First-principles data

PBEsol gives Si₂CGe [P3m1] a volume of the unit cell of 242.8 Å³, a number of formula units Z of 4 and a volume per atom of 15.17 Å³.
PBEsol gives Rb₂CaMgAs₂ [P4̄m2] a volume of the unit cell (Z = 1) of 185.0 Å³.
HSE06 predicts that Li2BaSrBi2 [P-3m1] has a volume of the unit cell (6 atoms) of 187.6 Å³.
SevenNet-l3i5 (machine-learned potential) gives Nb₄Rh [I4/m] a volume of the unit cell (10 atoms) of 177.6 Å³.
PBEsol gives SrCaPt₂Al₆ [Amm2] a volume of the unit cell of 398.7 Å³ and a number of atoms in the cell of 20.
r²SCAN gives fluorite-type palladium dihydride a volume of the unit cell of 87.36 Å³ and a number of formula units Z of 4.
r²SCAN gives Rh₂InAl [Fm3̄m] a volume of the unit cell of 238.7 Å³ and a number of formula units Z of 4.
HSE06 predicts that ZrSiC₂ [P4̄m2] has a volume of the unit cell of 52.83 Å³, a number of atoms in the cell of 4 and a volume per atom of 13.21 Å³.
EAM (force field) predicts that FeCoPdAu [Pmmm] has a volume of the unit cell (4 atoms) of 54.63 Å³ and a volume per atom of 13.66 Å³.
r²SCAN gives TlAlPAs [Pmm2] a volume of the unit cell of 99.73 Å³ and a number of formula units Z of 1.
PBE0 predicts that ZnHfF₆ [Fm3̄m] has a volume of the unit cell of 524.2 Å³, a number of formula units Z of 4 and a volume per atom of 16.38 Å³.
r2SCAN+rVV10 predicts that Ra2MgSb2 [Ibam] has a volume of the unit cell of 797.6 Å³ and a number of atoms in the cell of 20.
r2SCAN+rVV10 gives Ga2GeO5 [P21/c] a volume of the unit cell (Z = 4) of 388.5 Å³.
rVV10 gives diindium pentatelluride(I) a volume of the unit cell of 1008 Å³, a number of atoms in the cell of 28 and a volume per atom of 36.02 Å³.
r2SCAN+rVV10 gives LiMg₂Sc₂AsS₄ [C2/m] a volume of the unit cell (20 atoms) of 367.8 Å³ and a volume per atom of 18.39 Å³.
r2SCAN+U predicts that Ba₂Mn₂Fe₇GaO₁₆ [Pc] has a volume of the unit cell of 727.4 Å³ and a number of atoms in the cell of 56.